HSE06 hybrid DFT run on NbWAl in Fmm2 finished: cell volume V (36 atoms) = 589.6 Å³, volume per atom = 16.38 Å³
r²SCAN+rVV10 run on wurtzite InP in P63mc finished: cell volume V (4 atoms) = 102.0 Å³
r2SCAN meta-GGA run on Sb2Ga2P3As in Pm finished: cell volume V = 219.4 Å³, number of formula units Z = 1, volume per atom = 27.42 Å³
PET-OMat-S (machine-learned potential) run on HfTiSi in Ima2 finished: cell volume V = 207.4 Å³, number of formula units Z = 4, volume per atom = 17.28 Å³
DFT (PBEsol) run on BaZnF4 in Cmcm finished: cell volume V (Z = 4) = 346.2 Å³, volume per atom = 14.43 Å³
r2SCAN meta-GGA run on AcCdInO4 in P4122 finished: cell volume V (Z = 4) = 458.9 Å³
PBE+U run on BaSrTiSnO6 in I-4 finished: cell volume V (Z = 2) = 272.6 Å³, volume per atom = 13.63 Å³
HSE06 hybrid DFT run on FrZnAs in P-6m2 finished: cell volume V = 96.45 Å³, number of atoms in the cell = 3